DFT results

| Compound | Space group | Method | Result |
|---|---|---|---|
| BaIn2Se4 | Fddd | r2SCAN+rVV10 | mean net atomic charge of Ba from Bader analysis 1.50 e; mean net atomic charge of In from Bader analysis 1.14 e; mean net atomic charge of Se from Bader analysis -0.95 e |
| Sr2MgSi2O7 | P2_1/c | r2SCAN meta-GGA | mean net atomic charge of Sr from Bader analysis 1.66 e; mean net atomic charge of Mg from Bader analysis 1.75 e; mean net atomic charge of Si from Bader analysis 3.30 e; mean net atomic charge of O from Bader analysis -1.67 e |
| K3TlNp2Te6 | C2/m | r2SCAN+rVV10 | mean net atomic charge of K from Bader analysis 0.79 e; mean net atomic charge of Tl from Bader analysis 0.44 e; mean net atomic charge of Np from Bader analysis 1.68 e; mean net atomic charge of Te from Bader analysis -1.03 e |
| FeNi4Ir2 | C2/m | r2SCAN meta-GGA | mean net atomic charge of Fe from Bader analysis 0.72 e; mean net atomic charge of Ni from Bader analysis 0.11 e; mean net atomic charge of Ir from Bader analysis -0.58 e |
| Mg2Pd3Sn | R-3m | r2SCAN meta-GGA | mean net atomic charge of Mg from Bader analysis 1.56 e; mean net atomic charge of Pd from Bader analysis -1.06 e; mean net atomic charge of Sn from Bader analysis 0.06 e |
| Ba3SeS2 | P-3m1 | r2SCAN+rVV10 | mean net atomic charge of Ba from Bader analysis 1.45 e; mean net atomic charge of Se from Bader analysis -1.43 e; mean net atomic charge of S from Bader analysis -1.47 e |
| SrMg3TiN4 | I4_1/a | r2SCAN meta-GGA | mean net atomic charge of Sr from Bader analysis 1.49 e; mean net atomic charge of Mg from Bader analysis 1.68 e; mean net atomic charge of Ti from Bader analysis 1.94 e; mean net atomic charge of N from Bader analysis -2.12 e |
| MnNi3Ge2 | P63/mmc | r2SCAN meta-GGA | mean net atomic charge of Mn from Bader analysis 0.83 e; mean net atomic charge of Ni from Bader analysis -0.26 e; mean net atomic charge of Ge from Bader analysis -0.02 e |
| V3Si2O8 | Pc | r2SCAN+U | mean net atomic charge of V from Bader analysis 1.84 e; mean net atomic charge of Si from Bader analysis 3.31 e; mean net atomic charge of O from Bader analysis -1.52 e |
| Ni21Ge2B6 | Fm-3m | r2SCAN meta-GGA | mean net atomic charge of Ni from Bader analysis 0.05 e; mean net atomic charge of Ge from Bader analysis 0.32 e; mean net atomic charge of B from Bader analysis -0.29 e |
| MgPd4Zn | C2/m | r2SCAN meta-GGA | mean net atomic charge of Mg from Bader analysis 1.59 e; mean net atomic charge of Pd from Bader analysis -0.51 e; mean net atomic charge of Zn from Bader analysis 0.44 e |
| K2PrZr(PO4)3 | P213 | r2SCAN meta-GGA | mean net atomic charge of K from Bader analysis 0.90 e; mean net atomic charge of Pr from Bader analysis 2.38 e; mean net atomic charge of Zr from Bader analysis 2.80 e; mean net atomic charge of P from Bader analysis 3.89 e; mean net atomic charge of O from Bader analysis -1.55 e |
| NbMn2Ni9 | P4/mmm | r2SCAN meta-GGA | mean net atomic charge of Nb from Bader analysis 1.27 e; mean net atomic charge of Mn from Bader analysis 0.69 e; mean net atomic charge of Ni from Bader analysis -0.29 e |
| Ca6Zn2N | Fm-3m | r2SCAN meta-GGA | mean net atomic charge of Ca from Bader analysis 1.21 e; mean net atomic charge of Zn from Bader analysis -2.32 e; mean net atomic charge of N from Bader analysis -2.07 e |
| Fr2GeS4 | C2/m | r2SCAN+rVV10 | mean net atomic charge of Fr from Bader analysis 0.83 e; mean net atomic charge of Ge from Bader analysis 1.39 e; mean net atomic charge of S from Bader analysis -0.76 e |
| TlZr2TaO8 | Cmmm | r2SCAN meta-GGA | mean net atomic charge of Tl from Bader analysis 1.72 e; mean net atomic charge of Zr from Bader analysis 2.72 e; mean net atomic charge of Ta from Bader analysis 3.07 e; mean net atomic charge of O from Bader analysis -1.28 e |
| Sc2Cu2In | P4_2/mnm | r2SCAN meta-GGA | mean net atomic charge of Sc from Bader analysis 1.52 e; mean net atomic charge of Cu from Bader analysis -1.19 e; mean net atomic charge of In from Bader analysis -0.67 e |
| C26H31NO4 | P1 | r2SCAN+rVV10 | mean net atomic charge of C from Bader analysis 0.16 e; mean net atomic charge of H from Bader analysis 0.05 e; mean net atomic charge of O from Bader analysis -1.16 e; mean net atomic charge of N from Bader analysis -1.10 e |
| ZrTiB4 | P6/mmm | r2SCAN meta-GGA | mean net atomic charge of Zr from Bader analysis 1.58 e; mean net atomic charge of Ti from Bader analysis 1.56 e; mean net atomic charge of B from Bader analysis -0.79 e |
| Eu2CdAs2 | Cmc21 | r2SCAN+rVV10 | mean net atomic charge of Eu from Bader analysis 1.33 e; mean net atomic charge of Cd from Bader analysis 0.24 e; mean net atomic charge of As from Bader analysis -1.44 e |
| CaCuScTe2S | Cmcm | r2SCAN meta-GGA | mean net atomic charge of Ca from Bader analysis 1.50 e; mean net atomic charge of Cu from Bader analysis 0.29 e; mean net atomic charge of Sc from Bader analysis 1.73 e; mean net atomic charge of Te from Bader analysis -1.12 e; mean net atomic charge of S from Bader analysis -1.29 e |
| Ra2La2Mn4O11 | Cmmm | r2SCAN+U | mean net atomic charge of Ra from Bader analysis 1.60 e; mean net atomic charge of La from Bader analysis 2.16 e; mean net atomic charge of Mn from Bader analysis 1.76 e; mean net atomic charge of O from Bader analysis -1.32 e |
| SrPb2S3 | Immm | r2SCAN+rVV10 | mean net atomic charge of Sr from Bader analysis 1.52 e; mean net atomic charge of Pb from Bader analysis 1.05 e; mean net atomic charge of S from Bader analysis -1.21 e |
| KLiCuF6 | C2/m | r2SCAN meta-GGA | mean net atomic charge of K from Bader analysis 0.92 e; mean net atomic charge of Li from Bader analysis 0.92 e; mean net atomic charge of Cu from Bader analysis 1.80 e; mean net atomic charge of F from Bader analysis -0.61 e |